Simulation summary

Mg2ScPN4 (Pmn2_1) by HSE06 → computed least direct gap 4.06 eV, computed band gap with spin-orbit coupling 4.03 eV